[r²SCAN] monoclinic ScKRb2F6: electrons per atom (filled shells, F 2p) = 5.7, band centre from the valence band top (filled shells, F 2p) = -0.74 eV
[r²SCAN] rhombohedral RuBiF6 (R-3) (remark: without LO-TO splitting): highest zone-center phonon = 557 cm⁻¹
[r²SCAN] tetragonal CdNi2Pr2(110) slab (P4/mbm), a half-occupied layer of Cd termination above Pr: tensile surface stress averaged over directions = 0.4 N/m
[HSE06] rhombohedral AuSr2O2Cl (R-3m): computed band gap = 3.90 eV
[r2SCAN+rVV10] C7H6ClN5Zn (P21/c): electrons per atom (filled shells, H 1s) = 0.7, band centre from the valence band top (filled shells, H 1s) = -4.98 eV, electrons per atom (filled shells, Cl 3p) = 5.7, band centre from the valence band top (filled shells, Cl 3p) = -0.59 eV
[r2SCAN+rVV10] monoclinic TaOBr2Cl (C2/m): energy above hull = 2 meV/atom, cohesive energy = 4.89 eV/atom, density = 5.28 g/cm³, formation energy with spin-orbit coupling = -1.790 eV/atom
[r²SCAN] MoPt2Cu (P4/mmm): plasma frequency = 6.05 eV, rms Fermi velocity = 6.21 ×10⁵ m/s, resistivity times mean free path = 9.11 ×10⁻¹⁶ Ω m², lowest plasma frequency = 5.53 eV, highest plasma frequency = 6.29 eV, resistivity times mean free path along best axis = 8.50 ×10⁻¹⁶ Ω m²
[r²SCAN] NaPr3Ge4O13 (P-1): field gradient Vzz (Na) = 0.98 ×10²¹ V/m², field gradient's asymmetry (Na) = 0.60, quadrupole coupling size (Na) = 2.46 MHz, highest NQR line (Na) = 1.30 MHz